First-principles data

trigonal NaTlNpBr6 in P-31c, no. 163 / HSE06 / theoretical VBM–CBM gap: 2.3 eV